Calculated properties

formula  space group  functional  result
FeCoNi₃  Cmcm  WC  DOS near EF (about ±0.2 eV) 0.930 states/eV per atom; spin polarisation near the Fermi level -65.63 %; maximum local spin moment 2.683 Bohr magnetons
Sc₃TiCu₂  P4mm  r²SCAN  formation enthalpy -0.09 eV atom⁻¹